Simulation summary

C$_{14}$H$_{15}$FO$_{3}$S [#2] / r²SCAN+rVV10 / hole mass (along b) 4.9 m_e / hole mass (at 16° from [101]) 36 m_e
C$_{24}$H$_{32}$N$_{2}$NiO$_{10}$ [#2] / r²SCAN+rVV10 / hole mass (along a) 3.3 m_e
Ba(NH3)2(BH4)2 [Pnc2] / r²SCAN+rVV10 / hole mass (along a) 1.6 m_e / hole mass (along b) 1.7 m_e
Mg(NH$_{3}$)(H$_{5}$BN)$_{2}$ [#14] / r²SCAN+rVV10 / hole mass (along b) 1.5 m_e / hole mass (at 5° from [10−1]) 14 m_e / hole mass (at 10° from [101]) 20 m_e
Cu$_{2}$Mn$_{2}$O$_{7}$ (copper manganese oxide) [#43] / r²SCAN+U / hole mass (along a) 3.4 m_e / hole mass (along b) 3.9 m_e / hole mass (along c) 12 m_e
La$_{3}$Ti$_{4}$O$_{12}$ (lanthanum titanium oxide) [#62] / r²SCAN+U / hole mass (along b) 0.42 m_e / hole mass (along c) 16 m_e / hole mass (along a) 45 m_e
YFe2O4 [P-1] / r²SCAN+U / hole mass (at 14° from the normal to the bc plane) 12 m_e
RbErCdBr$_{6}$ (rubidium erbium cadmium bromide) [#163] / r²SCAN+rVV10 / hole mass (in the ab plane) 4.7 m_e / hole mass (along c) 29 m_e